Simulation summary

CuLuSe2 (C2/m) / DFT (PBEsol) / wavenumber of the lowest-lying optical phonon at the Brillouin zone centre (negative if imaginary) 63.22 cm⁻¹ / direction-averaged CLTE at 300 K 13.64 ppm/K / Grüneisen coefficient at a temperature of 300 K 1.273 / molar heat capacity at constant pressure and 300 K 97.52 J/(mol K) / standard entropy at 298.15 K 155.88 J/(mol K)
AlGaPN (Pmm2) / DFT (r2SCAN) / wavenumber of the lowest-lying optical phonon at the Brillouin zone centre (negative if imaginary) 151.7 cm⁻¹ / direction-averaged CLTE at 300 K 4.942 ppm/K / Grüneisen coefficient at a temperature of 300 K 0.878 / molar heat capacity at constant pressure and 300 K 78.04 J/(mol K) / standard entropy at 298.15 K 74.24 J/(mol K)
V2WSi6 (C222) / DFT (r2SCAN) / wavenumber of the lowest-lying optical phonon at the Brillouin zone centre (negative if imaginary) 162.5 cm⁻¹ / direction-averaged CLTE at 300 K 7.135 ppm/K / Grüneisen coefficient at a temperature of 300 K 1.591 / molar heat capacity at constant pressure and 300 K 192.06 J/(mol K) / standard entropy at 298.15 K 175.68 J/(mol K)
Al5InN6 (P31m) / DFT (PBEsol) / wavenumber of the lowest-lying optical phonon at the Brillouin zone centre (negative if imaginary) 168.5 cm⁻¹ / direction-averaged CLTE at 300 K 3.320 ppm/K / Grüneisen coefficient at a temperature of 300 K 0.792 / molar heat capacity at constant pressure and 300 K 193.3 J/(mol K) / standard entropy at 298.15 K 145.9 J/(mol K)